DFT results

Task: estimate the r2SCAN + spin-orbit coupling result for electrons in Sr2PN3 (Cmce).
Answer: Seebeck coefficient (1e+18 cm⁻³ doping, 900 K) -643 μV/K, Seebeck coefficient (1e+19 cm⁻³ doping, 900 K) -446 μV/K, Seebeck coefficient (1e+20 cm⁻³ doping, 900 K) -258 μV/K and Seebeck coefficient (1e+21 cm⁻³ doping, 900 K) -105 μV/K

Q: What does r2SCAN give for Ni5Al3 (Pbam)?
A: The real part ε_1 of the complex permittivity for 633 nm light is -6.6 and the imaginary dielectric function ε_2(633 nm) is 18.

Q: What does r2SCAN give for Ca2ZnAsP (Cmc21) (remark: signs depend on the cell's orientation)?
A: The ionic part of the EO coefficient r23 is 0.39 pm/V, the ionic part of the EO coefficient r51 is -0.19 pm/V, the ionic part of the EO coefficient r42 is -0.39 pm/V, the ionic part of the EO coefficient r13 is 0.13 pm/V and the ionic part of the EO coefficient r33 is -0.82 pm/V.

Task: estimate the r2SCAN result for K3IrH6 (Fm-3m).
Answer: calculated bandgap 3.66 eV

Task: estimate the HISS+SOC result for NbBSe (R-3m) (+1.5% uniaxial deformation along [1-100]).
Answer: calculated bandgap 0.00 eV

Task: estimate the HSE06 result for the ordered Cd0.75Zn0.25Se0.75Te0.25(010) surface (Cm) (4.3 Å thick film).
Answer: E_vac − E_CBM 3.26 eV

Q: What does PBEsol give for Li2CdSnSeSTe2 (Cm)?
A: The elastic-constant Debye temperature T_D is 179.2 K.

Task: estimate the r2SCAN+rVV10 result for Pca21 PtGeSe(010) on I-42d CuAlTe2(001).
Answer: shortest interatomic distance across the interface 2.31 Å and interface dipole -0.427 eV

Task: estimate the r2SCAN+U result for ReO3-type iron(III) fluoride (Pm-3m).
Answer: elastic tensor component C11 277 GPa, elastic tensor component C12 33.9 GPa and elastic tensor component C44 27.4 GPa

Task: estimate the r2SCAN+U result for Na3WF8 (C2/c).
Answer: E_hull 0.0 meV per atom and density ρ 4.62 g/cc

Task: estimate the PBEsol result for Nb2CuZn2Al (C2/m).
Answer: density ρ 7.85 g/cc, energy relative to competing phases 7 meV per atom and N(E_F) 0.41 per eV per atom

Task: estimate the r2SCAN result for Sc6Sb5As (C2/m).
Answer: arsenic 4s occupation number per atom 1.6, occupied As 4s band centre relative to E_F -10.93 eV, arsenic 4p occupation number per atom 4.1 and occupied As 4p band centre relative to E_F -2.81 eV

Task: estimate the LDA+SOC result for CuPd5As (P4/mmm).
Answer: calculated bandgap 0.00 eV

Task: estimate the SG4 result for the (11-20) surface of Nb3V4Sn2 (P-3m1) (9.0 Å film).
Answer: work function 4.22 eV

Task: estimate the r2SCAN + spin-orbit coupling result for conduction electrons in δ′-strontium metasilicate.
Answer: Seebeck coefficient (1e+18 cm⁻³ doping, 600 K) -478 μV/K, Seebeck coefficient (1e+19 cm⁻³ doping, 600 K) -283 μV/K and Seebeck coefficient (1e+20 cm⁻³ doping, 600 K) -114 μV/K

Q: What does r2SCAN + spin-orbit coupling give for conduction electrons in strontium metatantalate (Pnma)?
A: The maximum PF/τ at 300 K is 7.3 ×10¹⁰ W/(m K² s), the maximum PF/τ at 600 K is 23 ×10¹⁰ W/(m K² s) and the maximum PF/τ at 900 K is 39 ×10¹⁰ W/(m K² s).

Q: What does r2SCAN+rVV10 give for the RuAl(110)/MoC(10−10) (tungsten carbide structure) interface?
A: The work of separation is 4.84 J/m², the work of adhesion W_ad (at most 2γ_metal) is 4.84 J/m², the angle of contact is 37.8 ° and the vertical distance across the interface is 1.69 Å.

Task: estimate the r2SCAN result for PuRu3B2 (P6/mmm).
Answer: average net Bader charge per Pu atom 1.24 e, average net Bader charge per Ru atom -0.23 e and average net Bader charge per B atom -0.28 e

Task: estimate the r2SCAN+SOC result for V substituting for Sn in 1T-SnSe2 (P-3m1) (11.1% V) (remark: doubtful: the moment doesn't fit the electron count, so bands are partly filled on this k-mesh).
Answer: total magnetic moment per cell 1.154 μB, highest spin moment of any atom 1.578 μB and highest atom-resolved orbital moment m_L in absolute value 0.018 μB

Q: What does HSE06 + spin-orbit coupling give for p-type transport in Ti2O(PO4)2 (P-1) (remark: The holes are so heavy that they may hop rather than move in bands, which the calculation assumes)?
A: The Seebeck coefficient (1e+18 cm⁻³ doping, 600 K) is 752 μV/K, the Seebeck coefficient (1e+19 cm⁻³ doping, 600 K) is 554 μV/K, the Seebeck coefficient (1e+20 cm⁻³ doping, 600 K) is 355 μV/K and the Seebeck coefficient (1e+21 cm⁻³ doping, 600 K) is 152 μV/K.

Q: What does rVV10 give for a 2D sheet of CoTeI (C2/m) (2 ML)?
A: The energy of cleavage is 0.40 J/m².

Task: estimate the r2SCAN result for TiIrZn (P-3m1).
Answer: C_abs/V of a small sphere in water (400–700 nm) 12 μm²/μm³ and C_abs/V of a small sphere in water (700–1350 nm) 3.4 μm²/μm³

Q: What does r2SCAN+D3(BJ) give for ordered SiS1.5Se0.5 (P1)?
A: The mean atomic volume is 25.3 Å^3/atom.

Q: What does r2SCAN give for Rh2IrIn3 (Cmmm)?
A: The ⟨V_Bader⟩(Rh) is 17.8 Å³, the ⟨V_Bader⟩(Ir) is 20.3 Å³ and the ⟨V_Bader⟩(In) is 14.4 Å³.

Task: estimate the r2SCAN result for HgCd(SCN)4 (I-4).
Answer: hole eff. mass (ab plane) 21 mₑ and effective mass of holes in the c direction 7.3 mₑ

Task: estimate the r2SCAN+rVV10 shifted to the HSE06 gap result for C10H10O2S2 (P21).
Answer: photon energy hν at the 1 per micron onset of direct absorption 4.39 eV, calculated absorption onset energy minus bandgap 0.16 eV, photon energy hν at the 10 per micron onset of direct absorption 4.41 eV, direct contribution to the absorption coefficient at 589 nm 0.00 per μm and limiting efficiency of a 0.5-micrometre-thick solar cell based on the direct absorption spectrum 0.0 %

Task: estimate the r2SCAN+U result for Mn3Fe3(PO4)4 (P21).
Answer: effective mass m_n* for electrons 18° away from the a axis 0.54 mₑ, electron effective mass at 18° from c* 0.65 mₑ and electron effective mass along [010] 0.88 mₑ

Q: What does r2SCAN+rVV10 give for La4BiSb2 (I-42d)?
A: The ω_p is 1.66 eV, the v_F,rms is 1.78 ×10⁵ m/s, the electrical resistivity times electron MFP is 34.4 ×10⁻¹⁶ Ω m², the lowest free-carrier plasma energy is 1.58 eV, the largest principal plasma frequency is 1.82 eV and the electrical resistivity times electron mean free path (ρ·λ) for transport along the best axis is 29.0 ×10⁻¹⁶ Ω m².

Task: estimate the r2SCAN+U shifted to the HSE06 gap result for Ba2FeAs2O6 (C2/m).
Answer: photon energy hν at the 1 per micron onset of direct absorption 3.15 eV, calculated absorption onset energy minus bandgap 0.15 eV, photon energy hν at the 10 per micron onset of direct absorption 4.21 eV, direct contribution to the absorption coefficient at 589 nm 0.00 per μm and limiting efficiency of a 0.5-micrometre-thick solar cell based on the direct absorption spectrum 2.3 %

Task: estimate the r2SCAN result for MgRh4Zn2Si (P4/mmm).
Answer: total e–ph coupling constant 0.13, percentage of the electron-phonon coupling constant λ from the three lowest branches 27 %, SC transition temperature (Tc) 0.00 K, superconducting Tc from anisotropic theory 0.00 K, Sommerfeld constant γ including the electron-phonon factor (1 + λ) 5.9 mJ/(K² mol of formula units) and density of states at the Fermi level for both spins 0.28 per eV per atom

Q: What does r2SCAN+rVV10 give for Sr4Sn3O10 (I4/mmm) ((100) in-plane biaxial strain of +1.6%)?
A: The directionally averaged hole effective mass (harmonic mean) is 1.300 mₑ.

Q: What does r2SCAN+rVV10 give for LaRhCuZn (Pmma)?
A: The density ρ is 8.63 g/cc, the energy relative to competing phases is 122 meV per atom, the cohesive energy E_c is 4.37 eV per atom and the N(E_F) is 0.61 per eV per atom.